DFT results

We ran optB86b-vdW on As2TeSe2 [P2_1/m] and found that its unit cell volume (Z = 2) is 250.2 Å³.
We ran r²SCAN on AlOsThH2 [P6_3/mmc] and found that its unit cell volume (10 atoms) is 137.4 Å³ and its volume per atom is 13.74 Å³.
When PbSc [Cmcm] is calculated with HISS, the unit cell volume (8 atoms) is 199.6 Å³.
We ran r²SCAN on WMoB [Fmmm] and found that its unit cell volume (Z = 8) is 292.8 Å³.
When tin selenide [P2_13] is calculated with vdW-DF3-opt2, the unit cell volume is 921.0 Å³, the number of formula units Z is 16 and the volume per atom is 28.78 Å³.
When ditantalum silicide [I4/mcm] is calculated with rSCAN, the unit cell volume (12 atoms) is 192.4 Å³.
When PdCa3P2 [Pnma] is calculated with r²SCAN, the unit cell volume is 543.6 Å³ and the number of formula units Z is 4.
When Y2H3 [P42/mcm] is calculated with r²SCAN, the unit cell volume is 142.4 Å³, the number of atoms in the cell is 10 and the volume per atom is 14.24 Å³.
We ran MACE-MPA-0 (machine-learned potential) on W2TaTi [F-43m] and found that its unit cell volume is 266.4 Å³ and its number of atoms in the cell is 16.
When Sm2O2CN2 [P-3m1] is calculated with r²SCAN, the unit cell volume is 104.9 Å³ and the number of atoms in the cell is 7.
We ran PBEsol on AgScSeTe [R-3m] and found that its unit cell volume (hexagonal axes) is 571.5 Å³, its number of atoms in the cell is 24 and its volume per atom is 23.81 Å³.
We ran MACE-MPA-0 (machine-learned potential) on TiAu2 [P6/mmm] and found that its unit cell volume (Z = 1) is 51.83 Å³.
We ran rVV10 on 2H-niobium diselenide and found that its unit cell volume (Z = 2) is 138.3 Å³.
When W2Si [I4/mcm] is calculated with r²SCAN+SOC, the unit cell volume (12 atoms) is 172.8 Å³.
When bismuth pyrotitanate [Ima2] is calculated with r²SCANh, the unit cell volume is 568.9 Å³ and the number of formula units Z is 4.
When ZrWN2 [P6_3/mmc] is calculated with PBE, the unit cell volume is 90.37 Å³ and the number of formula units Z is 2.
When inverse spinel manganese cobaltite [Imma] is calculated with r²SCAN+U, the unit cell volume (28 atoms) is 282.8 Å³ and the volume per atom is 10.10 Å³.
We ran r²SCAN+rVV10 on Tl2SeO3 [P-3m1] and found that its unit cell volume is 243.1 Å³, its number of formula units Z is 2 and its volume per atom is 20.26 Å³.
We ran PET-OMat-S (machine-learned potential) on Al4Co3Ir [P4/mmm] and found that its unit cell volume (8 atoms) is 97.36 Å³.
We ran PBEsol on LiY4AlSi2 [I4/mcm] and found that its unit cell volume (Z = 4) is 748.8 Å³ and its volume per atom is 23.40 Å³.
We ran r²SCAN+U on MnBeNaF5 [P-1] and found that its unit cell volume is 195.8 Å³ and its number of formula units Z is 2.
When Sn2Ge13Si [P3m1] is calculated with PET-OMAD-S (machine-learned potential), the unit cell volume is 383.9 Å³, the number of atoms in the cell is 16 and the volume per atom is 23.99 Å³.
When CuAg2ClBr2 [P3m1] is calculated with PET-OMat-S (machine-learned potential), the unit cell volume (Z = 1) is 132.0 Å³ and the volume per atom is 22.00 Å³.
We ran r²SCAN on antimony trifluoride [P2_12_12_1] and found that its unit cell volume (16 atoms) is 259.7 Å³.